| compound | symmetry | functional | result |
|---|---|---|---|
| Ca3AgAu3 | Imm2 | DFT-r2SCAN | R(450 nm) 49 %; R(550 nm) 61 %; R(633 nm) 61 %; R(650 nm) 61 % |
| monoclinic BaBiO3 | C2/m | r2SCAN+rVV10 | elongation ratio of the Wulff shape 1.06; flatness of the Wulff polyhedron 1.05; surface area fraction of the dominant form on the equilibrium crystal shape 15 %; Wulff-shape surface energy Σγ_hkl A_hkl/ΣA_hkl 0.83 J/m²; formation energy of a 5-nanometer particle -1.965 eV/atom; sphericity of the equilibrium crystal shape 0.95 |